Calculated properties

DFT (r2SCAN) gives Mn3Fe8Si5 (Pm-3m, no. 221) a largest atomic magnetic moment of 2.88 μB, a saturation magnetisation μ_0M_s of 0.00 T, a magnitude of the spin polarisation of the Fermi-level density of states of 0.00 % and a magnetic energy difference ΔE = E_other − E_FM (lowest-energy other order) of -29 meV per magnetic atom. r2SCAN+U gives LiZn2CoMn2O8 (P2_12_12_1, no. 19) a largest atomic magnetic moment of 2.61 μB, a saturation magnetisation μ_0M_s of 0.00 T and a magnetic energy difference ΔE = E_other − E_FM (lowest-energy other order) of -1 meV per magnetic atom. r2SCAN+rVV10 gives KUSe3 (Pnma) a largest atomic magnetic moment of 1.31 μB, a saturation magnetisation μ_0M_s of 0.00 T and a magnetic energy difference ΔE = E_other − E_FM (lowest-energy other order) of -11 meV per magnetic atom. DFT (r2SCAN) predicts that CrMn4Cu2Al5Si6 (R-3m, no. 166) (remark: the magnetic order is undecided) has a largest atomic magnetic moment of 2.95 μB, a saturation magnetisation μ_0M_s of 0.00 T, a magnitude of the spin polarisation of the Fermi-level density of states of 0.00 % and a magnetic energy difference ΔE = E_other − E_FM (lowest-energy other order) of -11 meV per magnetic atom.